{"formula": "HfN4Si2", "sg": "C2/c, #15", "xc": "r2SCAN meta-GGA", "mass density [g/cm^3]": 6.12, "formation energy ΔEcp relative to the most competing phases [meV atom⁻¹]": 87, "cohesive energy [eV per atom]": 6.37}